Calculated properties

| Crystal | Symmetry | System | Functional | Result |
|---|---|---|---|---|
| Sc3SiS2 | Immm | (103) surface | DFT (PBEsol) | work function 3.56 eV |
| monoclinic C16H12Cl4N2 | P21/c, monoclinic | - | r2SCAN+rVV10 | electron mass (along b) 12 m_e; electron mass (along a) 31 m_e |
| Sr3CrN4 | Pnma | - | r2SCAN meta-GGA | energy above hull 38 meV/atom; cohesive energy 4.55 eV/atom; density 4.92 g/cm³ |
| SbAs3Se6 | P21/m | interstitial Se, in the growth that favours it most | r2SCAN+rVV10 with HSE06 band edges | formation energy with Fermi level in mid gap 1.46 eV |